Calculated properties

Calculations on a (100)-oriented surface of Ga₂Al₃As₃Sb₂ in Imm2 (8.3 Å film) with LDA yield an E_vac − E_VBM of 4.87 eV.